Simulation summary

crystal, space group, case, theory, remark, result
Ga4NAs2P, P3m1, -, GFN1-xTB (tight binding), without LO-TO splitting, highest Γ-point phonon frequency 448 cm-1
CaAs, P-62m, free holes, r²SCAN + spin-orbit coupling, "The undoped crystal's own electrons and holes change the coefficient by 10 μV/K or more up to 10¹⁹ per cm³ at 300 K, up to 10²⁰ at 600 K and up to 10²⁰ at 900 K, and the second set's often at heavier doping and lower temperature too. Those values, of which some even have their sign reversed, hang on the gap, and on giving electrons and holes the same relaxation time. r2SCAN can close a real gap. HSE06 gives these bands a gap of 0.27 eV", S at carrier concentration 1e+18 cm⁻³ and T = 600 K -141 μV K⁻¹; S at carrier concentration 1e+19 cm⁻³ and T = 600 K -119 μV K⁻¹; S at carrier concentration 1e+20 cm⁻³ and T = 600 K 82 μV K⁻¹; S at carrier concentration 1e+21 cm⁻³ and T = 600 K 57 μV K⁻¹
o-hafnia, Pca2_1, v_O-v_O complex, DFT (r2SCAN), -, trap level E_t − E_v (4+/2+) 2.90 eV; trap level E_t − E_v (2+/+) 2.92 eV; trap level E_t − E_v (+/0) 3.16 eV; trap level E_t − E_v (0/2-) 4.36 eV; trap level E_t − E_v (2-/4-) 4.59 eV
Al4ScY5, P4/mmm, -, DFT (r2SCAN), -, reflectance at 450 nm 57 %; reflectance at 550 nm 57 %; reflectance at 633 nm 59 %; reflectance at 650 nm 60 %
strontium thiogallate (SrGa2S4), I422, -, DFT (LDA), -, ΔH_f -1.40 eV atom⁻¹
junction between Ga0.75Al0.25N and Ga0.3125Al0.6875N grown on GaN(0001), -, -, HSE06 + spin-orbit coupling, -, conduction band discontinuity ΔE_c (positive if higher in the second layer) 0.545 eV; calculated E_g(first layer) 3.683 eV; calculated E_g(second layer) 4.447 eV
stannite copper zinc tin sulfide, -, -, r²SCAN + spin-orbit coupling, "The undoped crystal's own electrons and holes change the coefficient by 10 μV/K or more up to 10¹⁹ per cm³ at 600 K and up to 10²⁰ at 900 K, and the second set's often at heavier doping and lower temperature too. Those values, of which some even have their sign reversed, hang on the gap, and on giving electrons and holes the same relaxation time. r2SCAN usually makes a gap too narrow. HSE06 gives these bands a gap of 1.16 eV", intrinsic S at T = 300 K (DOS scattering model) -522 μV K⁻¹; intrinsic S at T = 600 K (DOS scattering model) -247 μV K⁻¹; intrinsic S at T = 900 K (DOS scattering model) -160 μV K⁻¹
LiI·2H2O, P-1, -, r²SCAN+rVV10, -, conduction-band mass along the layers 0.40 m0; n-type DOS effective mass 0.39 m0; conduction band effective density of states N_c at 300 K 6.2e+18 cm⁻³; gap to the next-higher conduction band 1.48 eV; hole effective mass m_h* 5.1 m0; in-plane m_h* 7.1 m0
CdAg2SiTe2Se2, C2, "(001) face, terminated by a half layer of Cd over Te, from the bulk band edges", r²SCAN+rVV10, -, surface IP 5.36 eV
CrNi2Sn, Pm-3m, -, MACE-MPA-0 (machine-learned potential), not the ground state, softest optical mode frequency at q = 0 (negative if unstable) 45.87 cm-1
Zn2Cd2S2SeTe, Ama2, -, PET-OMat-S (machine-learned potential), -, average volume per atom 26.3 Å^3/atom
PaYS4, C2/m, -, r²SCAN+rVV10, -, electron m* (∥ b) 2.6 m0; electron mass 3° off the c-axis 5.3 m0